Computed values

Task: estimate the DFT (LDA) result for RuRh in P2/m, no. 10 (+2.25% equibiaxial strain in (010)).
Answer: DOS at EF 1.177 states/eV per atom

Task: estimate the GFN1-xTB (tight binding) result for NbMoSe2S2 in P-6m2, no. 187.
Answer: DOS at EF 0.860 states/eV per atom, VRH shear modulus G 15.44 GPa, Hill-averaged Young's modulus 41.85 GPa, stiffness matrix element C11 99.08 GPa, stiffness matrix element C12 39.08 GPa and stiffness matrix element C13 14.09 GPa